Compound  Space group  Theory  Result
Li4H3  P4/mmm  rev-vdW-DF2  cell volume V 66.78 Å³; number of atoms in the cell 7
GdSCl  P4/nmm  DFT (r2SCAN)  cell volume V (6 atoms) 129.2 Å³
Li3Zn2  R-3m  DFT (r2SCAN)  volume of the unit cell (hexagonal axes) 223.9 Å³; number of atoms in the cell 15
InNbO4  P2/c  HSE12s+SOC  unit cell volume (Z = 2) 142.1 Å³
Zr3CN  R32  DFT (PBEsol)  unit-cell volume (hexagonal axes) 436.9 Å³; number of atoms in the cell 30
YZnNS  R-3m  HSE06+D3(BJ)  cell volume V (hexagonal axes) 401.2 Å³; number of formula units Z 6
BaLaTi2O5  P4/mmm  DFT (PBEsol)  unit-cell volume 118.6 Å³; number of formula units Z 1
wulfenite (PbMoO4)  I41/a  vdW-DF-C09  volume of the unit cell 352.6 Å³; number of formula units Z 4
Co4HfZrSi4  Cmmm  DFT (PBE)  unit cell volume (20 atoms) 270.4 Å³
ZnCrF6  R-3  DFT (PBEsol)  conventional cell volume (hexagonal axes) 290.7 Å³; number of formula units Z 3
Nb2CrMn3Ir6  C2/m  PET-OMat-S (machine-learned potential)  volume of the unit cell 343.9 Å³; number of formula units Z 2
Li2EuGeSe4  I-42m  DFT (r2SCAN)  unit-cell volume (Z = 2) 379.7 Å³
Cd2SeTe  P4/nmm  PET-MAD-S 1.6 (machine-learned potential)  unit cell volume 206.1 Å³; number of formula units Z 2; volume per atom 25.77 Å³
Rb2SBr4  I4/mmm  rMS-RPBEl  volume of the unit cell 628.9 Å³; number of atoms in the cell 14
CoMnO2(BO3)  C2  r2SCAN+U  unit cell volume 1347 Å³; number of formula units Z 20
ZrSi  Cmmm  vdW-DF-cx  unit-cell volume 71.09 Å³; number of formula units Z 2